Calculated properties

[GGA-PBE] IrCo2Al (space group Immm, No. 71) (remark: another spin order may be lower): net moment = 3.43 μB/formula unit
[DFT-LDA] η-carbide-type Ti4Ni2O: total spin moment per formula unit = 0.00 μB